Computed values

[r2SCAN+U shifted to the HSE06 gap] CuMnVO4 in Cmcm, orthorhombic: refractive index extrapolated to infinite wavelength = 2.41, ε∞ = 5.79, n at 589 nm = 2.67, long-wavelength Δn = 0.414, Δn at 589 nm = 0.684, lowest photon energy with direct absorption coefficient α_dir ≥ 1 μm⁻¹ = 2.52 eV
[r2SCAN+U shifted to the HSE06 gap] ZnNiFe4O8 in R3m: refractive index extrapolated to infinite wavelength = 2.18, ε∞ = 4.76, n at 589 nm = 2.29, lowest photon energy with direct absorption coefficient α_dir ≥ 1 μm⁻¹ = 2.98 eV, calculated absorption onset relative to the band gap = 0.80 eV, lowest photon energy with direct absorption coefficient α_dir ≥ 10 μm⁻¹ = 3.58 eV
[r2SCAN shifted to the HSE06 gap] BaErAgS3 in C2/m, monoclinic: refractive index extrapolated to infinite wavelength = 2.41, ε∞ = 5.80, n at 589 nm = 2.58, long-wavelength Δn = 0.021, Δn at 589 nm = 0.086, lowest photon energy with direct absorption coefficient α_dir ≥ 1 μm⁻¹ = 2.66 eV
[r2SCAN shifted to the HSE06 gap] Ca2CeZrP4 in P2/m, monoclinic: refractive index extrapolated to infinite wavelength = 4.13, ε∞ = 17.0, n at 589 nm = 3.17, long-wavelength Δn = 0.566, Δn at 589 nm = 0.213, lowest photon energy with direct absorption coefficient α_dir ≥ 1 μm⁻¹ = 0.66 eV
[r2SCAN+rVV10 shifted to the HSE06 gap] GaCl2 in Pnna, orthorhombic: refractive index extrapolated to infinite wavelength = 1.88, ε∞ = 3.55, n at 589 nm = 1.93, long-wavelength Δn = 0.033, Δn at 589 nm = 0.037, reciprocal dispersive power = 26
[r2SCAN+U shifted to the HSE06 gap] Na4CrV3O8 in C2/m, monoclinic: refractive index extrapolated to infinite wavelength = 1.98, ε∞ = 3.91, n at 589 nm = 2.05, long-wavelength Δn = 0.273, Δn at 589 nm = 0.372, lowest photon energy with direct absorption coefficient α_dir ≥ 1 μm⁻¹ = 2.95 eV
[r2SCAN+rVV10 shifted to the HSE06 gap] CsCuS3 in C2/c, monoclinic: refractive index extrapolated to infinite wavelength = 2.44, ε∞ = 5.95, n at 589 nm = 2.79, long-wavelength Δn = 0.536, Δn at 589 nm = 0.674, lowest photon energy with direct absorption coefficient α_dir ≥ 1 μm⁻¹ = 2.17 eV
[r2SCAN shifted to the HSE06 gap] LiGdSe2 in I4_1/amd, tetragonal: refractive index extrapolated to infinite wavelength = 2.51, ε∞ = 6.32, n at 589 nm = 2.73, long-wavelength Δn = 0.027, Δn at 589 nm = 0.047, lowest photon energy with direct absorption coefficient α_dir ≥ 1 μm⁻¹ = 2.96 eV
[r2SCAN+rVV10 shifted to the HSE06 gap] Li3YTe3 in R-3, rhombohedral: refractive index extrapolated to infinite wavelength = 2.45, ε∞ = 6.00, n at 589 nm = 2.68, long-wavelength Δn = 0.016, Δn at 589 nm = 0.031, lowest photon energy with direct absorption coefficient α_dir ≥ 1 μm⁻¹ = 2.98 eV
[r2SCAN+rVV10 shifted to the HSE06 gap] C14H14BrNO4 in P2_1, monoclinic: refractive index extrapolated to infinite wavelength = 1.70, ε∞ = 2.88, n at 589 nm = 1.73, long-wavelength Δn = 0.047, Δn at 589 nm = 0.050, reciprocal dispersive power = 30
[r2SCAN shifted to the HSE06 gap] Tl2VSe2F in P2_1/m, monoclinic: refractive index extrapolated to infinite wavelength = 3.07, ε∞ = 9.41, n at 589 nm = 2.69, long-wavelength Δn = 0.338, Δn at 589 nm = 0.446, lowest photon energy with direct absorption coefficient α_dir ≥ 1 μm⁻¹ = 1.35 eV
[r2SCAN+U shifted to the HSE06 gap] Ba3CeU2O9 in P3m1: refractive index extrapolated to infinite wavelength = 2.03, ε∞ = 4.14, n at 589 nm = 2.13, long-wavelength Δn = 0.005, Δn at 589 nm = 0.062, lowest photon energy with direct absorption coefficient α_dir ≥ 1 μm⁻¹ = 2.25 eV